Simulation summary

LiAsSeS (space group Cc) by r²SCAN+rVV10 → cell volume (16 atoms) 336.3 Å³, volume per atom 21.02 Å³
InAlN2 (space group P4/mmm) by MACE-MPA-0 (machine-learned potential) → unit cell volume 43.82 Å³, number of formula units Z 1